Simulation summary

AlZnPd2 in P4/mmm was studied in DFT (r2SCAN), where its rigidity modulus equals 42 GPa and its Young's modulus equals 115 GPa.

Within DFT-PBE, ZnTi2N in P63/mmc is found to have a rigidity modulus of 93 GPa and a Young's modulus of 228 GPa.

Cs5Nb2S4Br9 in Immm was studied in r2SCAN+rVV10, where its rigidity modulus equals 7 GPa and its Young's modulus equals 19 GPa.

Within r2SCAN+rVV10, RbKO in R-3m is found to have a rigidity modulus of 12.7 GPa and a Young's modulus of 33.6 GPa.